Calculated properties

compound; space group; system; method; longest distance from Hg to its first shell of neighbours [Å]; mean transverse strain [%]
monoclinic Cd4ZnHgSe5Te; No. 8; -3% uniaxial strain along [001]; DFT-HSE06; 2.770; 1.105